Calculated properties

Calculations on Pt3Bi2 (R-3m) with r2SCAN+rVV10 yield a net magnetization of 0.00 μ_B/atom.
Calculations on CdCuP (P63/mmc) with PET-OMat-S (machine-learned potential) yield a minimum optical phonon frequency ω<sub>min</sub> at the Γ point (imaginary modes negative) of -53.32 cm-1.
Calculations on B2 N1 P1 (P-4m2, no. 115) (-1.5% (001) biaxial strain) with MS2 yield a hole effective mass m<sub>h</sub>* harmonically averaged over directions of 0.340 m₀.
Calculations on kesterite copper zinc tin sulfide with r²SCAN yield a G of 32 GPa and a Young's modulus E of 85 GPa.
Calculations on Ba1 Li1 Sb1 (P6<sub>3</sub>/mmc, no. 194) with PET-OMAD-S (machine-learned potential) yield a ΔE<sub>f</sub> of -0.95 eV atom⁻¹.
Calculations on K<sub>2</sub>GeO<sub>3</sub> (potassium metagermanate) (Cmc2<sub>1</sub>, no. 36) with r²SCAN yield a volumetric mass density of 3.05 g/cm3 and an atomization energy per atom of 4.27 eV atom⁻¹. In experiments on K2GeO3 (phase not stated), the density is 3.4 g/cm³ (294.65 K).
Calculations on Al3 Cu1 Sc2 (R-3m, no. 166) with isotropic Eliashberg theory in PBEsol yield a superconducting critical temperature T<sub>c</sub> from the isotropic Eliashberg equations of 0.0 K.
With Boltzmann equation in r2SCAN, we obtain for Rb1 S2 Sc1 (R-3m, no. 166) (temperature: 300) an average lattice thermal conductivity at 300 K from the Boltzmann transport equation with r2SCAN of 4.62 W m⁻¹ K⁻¹, a r2SCAN phonon thermal conductivity κ<sub>ph</sub> in the direction of poorest heat conduction at 300 K of 3.69 W m⁻¹ K⁻¹, a κ<sub>L</sub>,max/κ<sub>L</sub>,min (r2SCAN, 300 K) of 1.4, a mean phonon Γ/ω (r2SCAN, 300 K) of 2.0 % and a Wigner coherence term as a fraction of the total lattice thermal conductivity at 300 K (r2SCAN, Boltzmann transport) of 2 %.
Calculations on S-site Se in Nb1 S2 Sn1 (P6<sub>3</sub>/mmc, no. 194) (1/16 substitution) with r²SCAN (remark: doubtful) yield a mean density of states in a window of roughly ±0.4 eV centred on E<sub>F</sub> of 0.324 states/eV per atom.
With r²SCAN, we obtain for Na2CuSiO4 (Pc) a volumetric mass density of 3.42 g/cm3 and an atomization energy per atom of 4.78 eV atom⁻¹.
With r2SCAN+rVV10, we obtain for BiNbO4 (C2/c) a net magnetization of 0.00 μ_B/atom.
Calculations on NaFeF<sub>4</sub> (sodium tetrafluoroferrate) (Fdd2, no. 43) with r2SCAN+U yield a volumetric mass density of 3.46 g/cm3. When NaFeF4 (NaNbO2F2 type, P21/c) is measured, the density is 3.28 g/cm³ (single crystal, measured density).
Calculations on ordered Hg<sub>0.5</sub>Mg<sub>0.5</sub>S (P3m1, no. 156) with GGA-PBEsol yield an electron band mass of 0.11 m₀.
Calculations on Sr<sub>2</sub>GeO<sub>4</sub> (strontium orthogermanate) (I4/mmm, no. 139) with HSE yield a net magnetization of 0.00 μ_B/atom.
With PBEsol, harmonic, we obtain for Co1 Mg2 Mo1 O6 (R3, no. 146) a PBEsol frequency of the lowest zone-center optical mode (imaginary given as negative) of 163 cm-1, an ω<sub>max</sub>(Γ) (PBEsol, no NAC) of 697 cm-1, a lowest cell-doubling zone-boundary phonon frequency from PBEsol (imaginary frequencies given as negative) of 108 cm-1, a GGA-PBEsol frequency of the leading phonon instability (negative, 0 if absent) of 0 cm-1, a maximum phonon frequency (PBEsol) of 702 cm-1 and a mean vibrational frequency calculated with the PBEsol functional of 354 cm-1.
With r²SCAN, we obtain for RhRuO4 (Cmmm) a volumetric mass density of 7.13 g/cm3, a ΔE vs. competing phases of -10 meV/atom, an atomization energy per atom of 4.96 eV atom⁻¹ and a density of states at the Fermi energy of 0.21 per eV per atom.
With HSE, we obtain for Ag1 P1 Sr1 (P-6m2, no. 187) a computed E<sub>gap</sub> of 0.00 eV.
With r²SCAN, we obtain for Li5Nb5W3O24 (R3) a cell volume per atom of 11.3 Å^3/atom.
With r²SCAN, we obtain for Bi2 Mn1 Na2 (Ibam, no. 72) a largest atomic magnetic moment of 3.98 Bohr magnetons, a magnetization of 0.23 T, an abs((N_↑ − N_↓)/(N_↑ + N_↓)) at E<sub>F</sub> of 100 % and an energy gain of the FM state over the most stable alternative spin configuration of 72 meV per magnetic atom.
With r²SCAN, we obtain for O6 Rb2 Sr1 Te2 (R-3m, no. 166) a cell volume per atom of 20.6 Å^3/atom.
Calculations on TiAl3-type TaNi<sub>3</sub> with GGA-PBEsol yield an elastic stiffness constant C<sub>13</sub> of 186.6 GPa, an elastic stiffness constant C<sub>33</sub> of 356.2 GPa, an elastic stiffness constant C<sub>44</sub> of 133.3 GPa, a Poisson's ratio ν<sub>H</sub> in the Hill approximation of 0.314, a speed of sound (longitudinal, polycrystalline) of 5.550 km/s and a polycrystalline shear wave velocity of 2.888 km/s.
Calculations on the (11-20) face of ordered In<sub>0.4</sub>Al<sub>0.6</sub>As (R3m, no. 160) (t<sub>film</sub> = 8.3 Å) with GGA-PBEsol yield a computed E<sub>gap</sub> of 1.06 eV.
With GW (G0W0@LDA), we obtain for orthorhombic perovskite BTO a computed lowest direct bandgap of 4.157 eV. In the lab, BaTiO3 (P4mm) shows a smallest direct gap of 3.05 eV (298 K, optical absorption).
With r²SCAN, we obtain for Mo3 Np2 Si4 (P2<sub>1</sub>/c, no. 14) a largest atomic magnetic moment of 3.39 Bohr magnetons, a magnetization of 0.52 T and an abs((N_↑ − N_↓)/(N_↑ + N_↓)) at E<sub>F</sub> of 5 %.